First-principles data

Formula & Space group & Theory & Result \\
\hline
LiBH2S & Cmme & r2SCAN & unit cell volume (20 atoms) 370.4 Å³ \\
Cs$_4$SnTe$_3$S & R3m, no. 160 & PET-OMAD-S (machine-learned potential) & cell volume V (hexagonal axes, Z = 3) 1230 Å³ \\